Simulation summary

- TaVO4 [I41md], Ta and V on each other's sites, charge: 0: r2SCAN+U energy to exchange two nearby atoms 0.20 eV
- C13H9CdNO4 [C2/c]: r2SCAN+rVV10 shifted to the HSE06 gap onset of direct absorption at 1 per μm 4.67 eV, calculated onset above band gap 0.05 eV, onset of direct absorption at 10 per μm 4.86 eV, direct absorption at 589 nm 0.00 per μm, efficiency of an ideal solar cell 0.5 μm thick by direct absorption 0.0 %
- Al4P3As [R3m], at 6 GPa: PBEsol lowest optical phonon at the zone centre (negative if imaginary) 60.43 cm⁻¹, mean lattice thermal conductivity at 300 K 36.45 W/(m K), lattice thermal conductivity across the c axis at 300 K 42.67 W/(m K), mean lattice thermal conductivity at 300 K with a single isotope of each element 36.45 W/(m K)
- WOBr3 [C2/m], +2% uniaxial strain along [100]: rVV10 lowest optical phonon at the zone centre (negative if imaginary) 30.31 cm⁻¹
- ZrYGe [P4/nmm]: r2SCAN resistivity from phonons at 300 K (in the basal plane) 45.67 μΩ cm, resistivity from phonons at 300 K (along c) 136.6 μΩ cm, electron-phonon coupling constant λ 0.412, electrons' mean free path at 300 K 3.844 nm
- Ni3Co3Nb2 [Pmmm]: r2SCAN volume 12 Å³ per atom
- Sn2CoMg2 [C2/c]: r2SCAN volume 22 Å³ per atom
- Ba4SnPbBi5 [Pm]: SG4 (remark: doubtful: it includes the strain energy of another functional's geometry) energy of mixing from Ba4Sn2Bi5 and Ba4Pb2Bi5 in the P2/m structure 1.020 meV/atom
- InHCl4 [C2/c]: r2SCAN+rVV10 energy above hull 55 meV/atom, cohesive energy 2.83 eV/atom, density 2.67 g/cm³
- ordered ZnTe0.125Se0.875 [F-43m]: r2SCAN highest mode slope 6.5 cm-1/GPa, highest mode Gruneisen parameter 1.91, least Gruneisen parameter of modes from 50 cm-1 -1.4, bulk modulus 63 GPa
- ordered Ba0.5Sr0.5Te [P4/mmm]: r2SCAN+rVV10 bulk over shear modulus 1.67, longitudinal sound speed 3.53 km/s, transverse sound speed 2.04 km/s, mean sound speed 2.26 km/s, Debye temperature 196 K, minimum lattice thermal conductivity 0.36 W/(m K)
- Ba2As2O7 [P-1]: r2SCAN gap slope with pressure 62.4 meV/GPa, calculated gap slope with log volume -2.58 eV, calculated least direct gap slope with log volume -2.72 eV, hydrostatic bulk modulus 41.3 GPa
- NpRa2NaO6 [Fm-3m]: r2SCAN field gradient Vzz (Na) 0.00 ×10²¹ V/m², field gradient Vzz (Ra) 0.00 ×10²¹ V/m², field gradient Vzz (Np) 0.00 ×10²¹ V/m², field gradient Vzz (O) 2.27 ×10²¹ V/m², field gradient's asymmetry (O) 0.00, quadrupole coupling size (O) 1.41 MHz
- Hg4Ni [Im-3m], CB electrons: r2SCAN + SOC (remark: The undoped crystal's own electrons and holes change the coefficient by 10 μV/K or more up to 10²¹ per cm³ at 300 K, up to 10²¹ at 600 K and up to 10²¹ at 900 K, and the second set's often at heavier doping and lower temperature too. Those values, of which some even have their sign reversed, hang on the overlap, and on giving electrons and holes the same relaxation time) Seebeck coefficient at 600 K (doping 1e+18 per cm³) 4 μV/K, Seebeck coefficient at 600 K (doping 1e+19 per cm³) 4 μV/K, Seebeck coefficient at 600 K (doping 1e+20 per cm³) 4 μV/K, Seebeck coefficient at 600 K (doping 1e+21 per cm³) 7 μV/K
- diamond-cubic Ge [Fd-3m], C–H defect pair (C_Ge–H_i): HSE06 transition level above valence band (0/-1) 0.47 eV, transition level below conduction band (0/-1) 0.28 eV
- podlesnoite (BaCa2C2O6F2), CB electrons: HSE06 + SOC Seebeck coefficient at 300 K (doping 1e+18 per cm³) -588 μV/K, Seebeck coefficient at 300 K (doping 1e+19 per cm³) -392 μV/K, Seebeck coefficient at 300 K (doping 1e+20 per cm³) -206 μV/K, Seebeck coefficient at 300 K (doping 1e+21 per cm³) -61 μV/K
- TaRb2Br2I4 [I4/mmm]: TASK (remark: doubtful: a missing or small moment may come from starting with too little spin, or none) density of states within about 0.2 eV of the Fermi level 0.496 states/eV per atom
- Hf3PTe3 [I4132]: r2SCAN states at Fermi level with spin-orbit coupling 0.26 per eV per atom
- Al15AgNi2Mo3 [Cm]: EAM (force field) (remark: doubtful: it relaxed to a cell whose proportions differ from the given one's by over 8%) volume 16 Å³ per atom
- Ti2Fe4Al3 [P-3m1]: r2SCAN+DMFT at 600 K with a fixed double counting magnetic ions' share of the states at the poorer edge of the gap by DMFT, taken as 0 if there is no gap or a wide band sets it 0.00 %, mean lasting moment of the Fe atoms by DMFT 0.14 μB
- Ba3Pd2Bi7 [Cmmm]: r2SCAN+rVV10 resistivity times mean free path along worst axis 75.8 ×10⁻¹⁶ Ω m²
- LuZr3 [P4/mmm]: r2SCAN+SOC formation energy 0.1 eV per atom
- SrSeO3 [P21/c], Cl dopant on an O site, site 4e at 0.35 -0.06 0.77: r2SCAN+rVV10 with HSE06 band edges zero phonon line (hole capture at charge -1) 3.09 eV, relaxation energy (hole capture at charge -1) 1.25 eV, mean phonon energy (hole capture at charge -1) 51 meV, classical barrier to nonradiative capture (hole capture at charge -1) 0.68 eV, emission peak if radiative (hole capture at charge -1) 1.84 eV, emission width at 300 K (hole capture at charge -1) 0.68 eV
- Co4Hf3Ge2Si2 [C2/m], vanadium dopant on a Hf site (6-fold site), 1 in 9: r2SCAN+SOC (remark: doubtful: it includes the strain energy of another functional's geometry) substitution energy 1.7 eV